NiSe (R3m) / r2SCAN / d ln μ/d ln V of the magnetic moment μ: 8.99 / bulk modulus (K): 74.1 GPa
Pd3Ag (Cmmm) / r2SCAN / d ln μ/d ln V of the magnetic moment μ: 5.45 / bulk modulus (K): 160 GPa
HfCoRuIn (F-43m) / r2SCAN / d ln μ/d ln V of the magnetic moment μ: 5.57 / bulk modulus (K): 160 GPa
Ge2ScY2 (P4/mbm, #127) / r2SCAN / d ln μ/d ln V of the magnetic moment μ: 0.70 / bulk modulus (K): 82.5 GPa
AlCoIrZr (F-43m, #216) / r2SCAN / d ln μ/d ln V of the magnetic moment μ: 1.09 / bulk modulus (K): 187 GPa
Ce2Ni2Sn (Immm) / r2SCAN / d ln μ/d ln V of the magnetic moment μ: 1.39 / bulk modulus (K): 72.6 GPa
Sr3La3Sn4 (Amm2) / r2SCAN / d ln μ/d ln V of the magnetic moment μ: 1.10 / bulk modulus (K): 42.1 GPa
Pt3Yb (Pm-3m, #221) / r2SCAN / d ln μ/d ln V of the magnetic moment μ: -0.45 / bulk modulus (K): 185 GPa